{"compound": "thulium rhodium phosphide TmRh2P2", "space_group": "P-3m1", "method": "PBEsol, quasi-harmonic to first order, at constant pressure, with the electrons' part, if any", "constant-pressure heat capacity at 300 K calculated with PBEsol [J/(mol K)]": 115.0}
{"compound": "lithium iridium hydride LiIrH8", "space_group": "I-4", "method": "r²SCAN+D4, harmonic", "ratio of upper to lower edge energy of the lowest-energy phonon gap with the r2SCAN meta-GGA (taken as 1 if gapless)": 1.23, "r2SCAN ZPE [meV per atom]": 175.5, "harmonic vibrational entropy at 298 K from r2SCAN [J/(mol K)]": 138, "constant-volume heat capacity at 298 K (r2SCAN, harmonic approximation) [J/(mol K)]": 113}
{"compound": "gamma-TiAl", "method": "PET-OMAD-S (machine-learned potential)", "lowest optical-branch frequency at the BZ center (negative for an imaginary mode) [1/cm]": 267.6, "directionally averaged linear coefficient of thermal expansion (CTE) at 300 K [×10⁻⁶ K⁻¹]": 10.40, "Grüneisen coefficient at a temperature of 300 K": 1.417, "Cp(300 K) [J/(mol K)]": 45.18, "entropy at 298.15 K [J/(mol K)]": 48.20, "observed": "TiAl (δ): standard entropy 52.3 J/(mol K) (298 K); TiAl (γ, P4/mmm): linear thermal expansion coefficient 11 10⁻⁶/K (polycrystal, 300 K)"}
{"compound": "intermetallic RhPt2Al2", "space_group": "I4/mmm", "method": "PET-MAD, harmonic, at constant volume, on a structure that the potential relaxed and DFT didn't", "harmonic phonon heat capacity at 298 K calculated with a machine-learned potential [J/(mol K)]": 114.0}
{"compound": "Ba2CdWO6", "space_group": "I4/m", "method": "PBEsol, harmonic", "harmonic ZPVE at the GGA-PBEsol level [meV per atom]": 51.7, "S_vib (298 K, PBEsol) [J/(mol K)]": 275}
{"compound": "B1 AgBr", "method": "PBEsol", "directionally averaged linear coefficient of thermal expansion (CTE) at 300 K [×10⁻⁶ K⁻¹]": 28.19, "Grüneisen coefficient at a temperature of 300 K": 2.490, "Cp(300 K) [J/(mol K)]": 52.32, "entropy at 298.15 K [J/(mol K)]": 103.52, "observed": "linear thermal expansion coefficient 34.7 10⁻⁶/K (313 K), Grüneisen parameter 2.28 (derived from expansion, compressibility and heat capacity), heat capacity 52.38 J/(mol K) (cubic), standard entropy 25.6 cal/(mol K) (NaCl type, 298 K)"}
{"compound": "VW3", "space_group": "Fm-3m", "method": "PBEsol", "directionally averaged linear coefficient of thermal expansion (CTE) at 300 K [×10⁻⁶ K⁻¹]": 4.671, "Grüneisen coefficient at a temperature of 300 K": 1.602, "Cp(300 K) [J/(mol K)]": 94.40, "entropy at 298.15 K [J/(mol K)]": 118.92}
{"compound": "lutetium iridium beryllium boride LuIr2BeB", "space_group": "I4mm", "system": "element: Ir", "method": "r²SCAN, harmonic", "ratio of upper to lower edge energy of the lowest-energy phonon gap with the r2SCAN meta-GGA (taken as 1 if gapless)": 1.63, "r2SCAN ZPE [meV per atom]": 50.7, "harmonic vibrational entropy at 298 K from r2SCAN [J/(mol K)]": 136.0, "r2SCAN Ir-projected mean phonon frequency ⟨ω⟩ [1/cm]": 145, "mean force constant of Ir (r2SCAN) [N/m]": 286, "r2SCAN rms vibrational amplitude of Ir per Cartesian direction at 0 K [Å]": 0.0266}